r2SCAN gives the BiScO3(11-20) surface (R3c) (O-terminated, with O and O beneath, from the bulk band edges) a surface electron affinity of 3.01 eV.
r2SCAN predicts that Ca2MgAl2Si3O12 (P-1) has a gap slope with pressure of 54.4 meV/GPa, a computed gap slope with log volume of -7.00 eV, a computed least direct gap slope with log volume of -7.23 eV and a hydrostatic bulk modulus of 129 GPa.
PBEsol gives CaTcF6 (R-3) (-3% (0001) biaxial strain) (remark: doubtful: the cell's symmetry or starting geometry may have kept it from a lower structure) a volume of 17.7 Å³/atom.
LDA predicts that CaF2-type CoSi2 (+2.25% shear deformation between [110] and [001]) has a density of states within about 0.2 eV of the Fermi level of 0.338 states/eV per atom, a mean Fermi velocity of 7.512 10⁵ m/s, an energy relative to the unstrained cell of 2.092 meV/atom and a shear stress of 2.309 GPa.
r2SCAN gives K17Fe5O16 (Cm) a Curie Weiss temperature of -604 K.
HSE06 predicts that Cu2HgGeTe2Se2 (C2) has a free path beyond which half of the heat is carried at 300 K by the Boltzmann equation in HSE06 of 82.9 nm and a share of the heat-carrying phonons' scattering that is by four-phonon collisions at 300 K by the Boltzmann equation in HSE06 of 20.0 %.
evGW0 gives Ga8As7P (F-43m) a computed band gap of 1.70 eV.
r2SCAN+rVV10 predicts that Ca5Sn2Bi6 (Pbam) has a formation energy of -0.72 eV/atom.
r2SCAN+rVV10 predicts that AgReBr6 (R-3) has a mean Bader charge (Ag) of 0.59 e, a mean Bader charge (Re) of 1.53 e and a mean Bader charge (Br) of -0.35 e.
PET-MAD-S 1.6+D3(BJ) (machine-learned potential) predicts that HHgCl3 (P-1) (at 1.5 gigapascals) has a lowest optical phonon at the zone centre (negative if imaginary) of 25.96 cm⁻¹.
r2SCAN+rVV10 gives Cs2YCuBr6 (Fm-3m) an electrons per atom (filled shells, Cs 5p) of 6.0, a band centre from the valence band top (filled shells, Cs 5p) of -8.27 eV, an electrons per atom (filled shells, Y 4d) of 1.8, an electrons per atom (filled shells, Cu 3d) of 9.9, a band centre from the valence band top (filled shells, Cu 3d) of -0.53 eV and an electrons per atom (filled shells, Br 4p) of 5.5.
r2SCAN predicts that Au4ZrO4 (P1) has a density of 12.14 g/cm³, an energy above competing phases of 55 meV/atom, a cohesive energy of 4.66 eV/atom and a states at Fermi level of 0.14 per eV per atom.
r2SCAN predicts that MoRu (P-3m1) has a density of states within about 0.2 eV of the Fermi level of 0.995 states/eV per atom.
r2SCAN+D3(BJ)-ATM gives Sb3AsO4F4 (P1) a hole mass (harmonic mean over directions) of 1.335 m_e.
HSE06 gives the CaZr4(PO4)6(01-12) surface (R-3) (P-terminated, with O beneath, from the bulk band edges) a surface electron affinity of 3.48 eV.
r2SCAN gives Y3Sc7Ni4 (C2/m) a permittivity at 633 nm (ε1) of -0.97 and a permittivity at 633 nm (ε2) of 17.
r2SCAN gives CaGaIrO6 (P-31c) a largest spin moment within a sphere of 0.66 μB.
an estimate of Ce³⁺'s light (r2SCAN+U ΔSCF and a learned potential's force constants) predicts that Y(NH2)3 (R-3) has an estimated Stokes shift of Ce³⁺ of 0.44 eV and an estimated width of each of Ce³⁺'s two emission bands at 300 K of 276 meV.
r2SCAN predicts that LiTcO4·3H2O (P63mc) has a refractive indices for light polarised (across c) of 1.684 and a refractive indices for light polarised (along c) of 1.615.
r2SCAN gives Nb2V3Mo6 (C2/m) a states at the Fermi level of 0.62 per eV per atom.
r2SCAN+rVV10 predicts that BiSbF8 (P21/m) has a field gradient Vzz (Bi) of 31.6 ×10²¹ V/m², a field gradient's asymmetry (Bi) of 0.27, a quadrupole coupling size (Bi) of 323 MHz, a highest NQR line (Bi) of 53.5 MHz, a field gradient Vzz (Sb) of 3.88 ×10²¹ V/m² and a field gradient's asymmetry (Sb) of 0.32.
r2SCAN+rVV10 gives C2H4ClF6OSb (P21/c) an energy above hull of 187 meV/atom, a cohesive energy of 3.87 eV/atom, a density of 2.83 g/cm³ and a formation energy with spin-orbit coupling of -1.394 eV/atom.
the study of a defect in HSE06 (with r2SCAN's lattice and size correction) predicts that hydrogen in an interstitial position in Ruddlesden–Popper Ba3Zr2O7 has an interstitial hydrogen's donor level below the conduction-band bottom, by HSE06 of 1.32 eV, a defect's acceptor level by HSE06, above the valence-band top of 3.36 eV, a defect's deepest level by HSE06, from the nearer band edge of 1.32 eV and a formation energy of interstitial H⁺ at the valence-band top, from H2 gas, by HSE06 of -1.86 eV.
r2SCAN+rVV10 gives C18H13BrN2O (P-1) an energy above hull of 259 meV/atom, a cohesive energy of 5.25 eV/atom and a density of 1.66 g/cm³.